- GdTi3Bi4 in Fmmm: DFT (r2SCAN) density 9.92 g cm⁻³, ΔE vs. competing phases -37 meV/atom, cohesion energy 3.88 eV atom⁻¹, Fermi-level density of states 0.39 per eV per atom
- cubic RuSeS in P2_13: r2SCAN+rVV10 density 7.27 g cm⁻³, ΔE vs. competing phases 18 meV/atom, cohesion energy 4.78 eV atom⁻¹
- rhombohedral KRhF6 in R-3: DFT (r2SCAN) density 3.71 g cm⁻³, ΔE vs. competing phases -61 meV/atom, cohesion energy 3.51 eV atom⁻¹
- tetragonal LaPd2O4 in I4_1/a: DFT-PBE density 7.43 g cm⁻³, ΔE vs. competing phases -43 meV/atom, cohesion energy 5.03 eV atom⁻¹, Fermi-level density of states 0.70 per eV per atom
- CsCl-type RuTi: DFT-PBEsol density 8.755 g cm⁻³, mean nearest-neighbour (NN) spacing 2.638 Å, lattice parameter a 3.046 Å, average distance from the Ti site to its 8 nearest neighbors 2.638 Å; vs observed: a = 3.067 Å (B2)
- RbMnFeF6 in F-43m: r2SCAN+U density 3.83 g cm⁻³, ΔE vs. competing phases 2 meV/atom
- BiCuOI2 in P4/nmm: rev-vdW-DF2 density 7.10 g cm⁻³, ΔE vs. competing phases 15 meV/atom
- tetragonal LaNi2Sn2 in I4/mmm: DFT (r2SCAN) density 7.88 g cm⁻³, ΔE vs. competing phases 49 meV/atom, cohesion energy 4.48 eV atom⁻¹, Fermi-level density of states 0.75 per eV per atom
- trigonal MgZn2N2 in P-3m1: DFT (r2SCAN) density 5.60 g cm⁻³, ΔE vs. competing phases 3 meV/atom, cohesion energy 3.17 eV atom⁻¹
- Na2Li5O2Cl3 in I4/mmm: DFT (r2SCAN) density 2.17 g cm⁻³, ΔE vs. competing phases 70 meV/atom, cohesion energy 3.59 eV atom⁻¹
- γ-Na2Ti3Cl8: DFT-PBE density 2.72 g cm⁻³, ΔE vs. competing phases 51 meV/atom, cohesion energy 3.86 eV atom⁻¹
- orthorhombic RbNiPO4 in Pna2_1: r2SCAN+U density 3.83 g cm⁻³, ΔE vs. competing phases 26 meV/atom